{"formula": "BaSnF4", "sg": "P4/nmm", "case": "sheet, 1 layer", "xc": "PET-MAD-S 1.6+D3(BJ) (machine-learned potential)", "energy of cleavage [J/m2]": 0.31}